compound; space group; method; V/N [Å³ per atom]
Ti-W-Al compound Ti3WAl4; C2; PBEsol; 15.5